Calculations on the Sc_Co defect in L10 CoPt (1 in 16) with DFT-r2SCAN (remark: doubtful: it includes the strain energy of another functional's geometry) yield a ΔE_sub of -2.54 eV.

With r²SCAN+rVV10, we obtain for Se substituting for Si (site 3 of 3) in 6H-SiC (space group P63mc) (1 in 24) a ΔE_sub of 6.37 eV.